Compound & Space group & System & Theory & Sommerfeld coefficient γ (r2SCAN, SOC-corrected where applicable) [mJ/(mol K²)] \\
\hline
Zr7N8 & Fm-3m & spin-orbit: if heavy & r²SCAN with the coupling to phonons & 11.13 \\